Calculated properties

Within PET-OMat-S (machine-learned potential), γ-iron disilicide is found to have a volume of the unit cell of 157.6 Å³ and a number of formula units Z of 4.